BiThUN2 (space group P4/nmm) / r2SCAN meta-GGA / density 10.92 g/cc / cohesive energy 6.21 eV atom⁻¹ / density of states at the Fermi level 0.50 per eV per atom
CsNa2 (space group Imma) / r2SCAN meta-GGA / density 1.61 g/cc / cohesive energy 0.92 eV atom⁻¹ / density of states at the Fermi level 0.547 per eV per atom